Q: What does LDA give for K₂AgSb [Cmcm, #63]?
A: The cell volume is 499.9 Å³ and the number of atoms in the cell is 16.

Q: What does PET-OMat-S+D3(BJ) (machine-learned potential) give for ZnCdSSe [Cm]?
A: The cell volume is 381.8 Å³, the number of formula units Z is 4 and the volume per atom is 23.87 Å³.

Task: estimate the HSE06 result for Ba2PbSrO4 [Cmmm].
Answer: cell volume (Z = 2) 309.1 Å³

Q: What does r2SCAN give for HfRuPtSi₂ [I-4m2, #119]?
A: The cell volume (Z = 2) is 153.8 Å³.

Task: estimate the PET-OMat-S (machine-learned potential) result for BaAuGa₂Si [I4mm, #107].
Answer: cell volume 226.2 Å³ and number of atoms in the cell 10

Task: estimate the HSE06 result for MgNi₂Si₂ [P-3m1, #164].
Answer: cell volume (Z = 1) 65.85 Å³ and volume per atom 13.17 Å³

Task: estimate the PBEsol result for Ta₂NbNiP₂S₂ [R3m, #160].
Answer: cell volume (hexagonal axes, Z = 3) 360.2 Å³

Q: What does r2SCAN give for CsHgS [Cmmm, #65]?
A: The cell volume (12 atoms) is 532.9 Å³ and the volume per atom is 44.41 Å³.

Q: What does r²SCAN+rVV10 give for Be₂Si₂Bi₃P [C2, #5]?
A: The cell volume is 382.4 Å³ and the number of formula units Z is 2.

Task: estimate the vdW-DF3-opt1 result for Ca₃Sc₂O₆ [I4/mmm, #139].
Answer: cell volume (22 atoms) 297.1 Å³

Task: estimate the r²SCAN+rVV10 result for Ni₃In [I4/mmm, #139].
Answer: cell volume (8 atoms) 99.62 Å³ and volume per atom 12.45 Å³

Q: What does PBE give for TbPd₄In₃ [P4/mmm, #123]?
A: The cell volume is 151.8 Å³ and the number of formula units Z is 1.

Q: What does HSE12 give for FrKBr2 [R-3m]?
A: The cell volume (hexagonal axes, 12 atoms) is 529.5 Å³.

Q: What does LDA give for GaIn4As3Sb2 [R3m]?
A: The cell volume (hexagonal axes) is 866.2 Å³ and the number of atoms in the cell is 30.

Task: estimate the HSE06 result for Na2CoGaO4 [Pc].
Answer: cell volume 426.2 Å³ and number of atoms in the cell 32

Task: estimate the PET-OMAD-S (machine-learned potential) result for MgPb₂S₃ [Pmn2₁, #31].
Answer: cell volume (Z = 2) 287.6 Å³ and volume per atom 23.97 Å³